We ran DFT (r2SCAN) on ScMg2CBi [P4/mmm] and found that its unscreened plasma energy of free electrons is 2.17 eV, its least unscreened plasma energy over polarisations is 1.67 eV, its lowest plasmon is 15.24 eV, its sunlight absorbed by an opaque piece is 53 %, its daylight through a 10 nm film is 19 % and its width of hyperbolic range is 0.00 eV. When YMgSn2 [P4/mmm] is calculated with DFT (r2SCAN), the unscreened plasma energy of free electrons is 6.61 eV, the least unscreened plasma energy over polarisations is 5.69 eV, the lowest plasmon is 13.58 eV, the plasmonic quality −ε1/ε2 at 633 nm is 0.61, the sunlight absorbed by an opaque piece is 29 % and the daylight through a 10 nm film is 28 %. We ran DFT (r2SCAN) on BaRhIr2Ga4 [R-3m] and found that its unscreened plasma energy of free electrons is 3.90 eV, its least unscreened plasma energy over polarisations is 2.05 eV, its lowest plasmon is 12.90 eV, its sunlight absorbed by an opaque piece is 45 %, its daylight through a 10 nm film is 28 % and its width of hyperbolic range is 0.00 eV. We ran DFT (r2SCAN) on CuAuGa2 [Imm2] and found that its unscreened plasma energy of free electrons is 5.98 eV, its least unscreened plasma energy over polarisations is 5.49 eV, its lowest plasmon is 13.95 eV, its plasmonic quality −ε1/ε2 at 633 nm is 0.26, its sunlight absorbed by an opaque piece is 32 % and its daylight through a 10 nm film is 12 %. When Sc3MgPt2 [P4/mmm] is calculated with DFT (r2SCAN), the unscreened plasma energy of free electrons is 4.82 eV, the least unscreened plasma energy over polarisations is 3.18 eV, the lowest plasmon is 12.24 eV, the plasmonic quality −ε1/ε2 at 633 nm is 0.37, the sunlight absorbed by an opaque piece is 40 % and the daylight through a 10 nm film is 40 %. We ran DFT (r2SCAN) on Ni2IrZn3 [P-3m1] and found that its unscreened plasma energy of free electrons is 4.70 eV, its least unscreened plasma energy over polarisations is 4.28 eV, its lowest plasmon is 14.45 eV, its plasmonic quality −ε1/ε2 at 633 nm is 0.33, its sunlight absorbed by an opaque piece is 38 % and its daylight through a 10 nm film is 27 %. When CaPdZn2Si [Imm2] is calculated with DFT (r2SCAN), the unscreened plasma energy of free electrons is 5.71 eV, the least unscreened plasma energy over polarisations is 5.13 eV, the lowest plasmon is 13.57 eV, the plasmonic quality −ε1/ε2 at 633 nm is 0.73, the sunlight absorbed by an opaque piece is 34 % and the daylight through a 10 nm film is 35 %. When Ga5Ge [Cmmm] is calculated with DFT (r2SCAN), the unscreened plasma energy of free electrons is 10.86 eV, the least unscreened plasma energy over polarisations is 10.78 eV, the lowest plasmon is 14.55 eV, the plasmonic quality −ε1/ε2 at 633 nm is 2.0, the sunlight absorbed by an opaque piece is 9 % and the daylight through a 10 nm film is 7 %.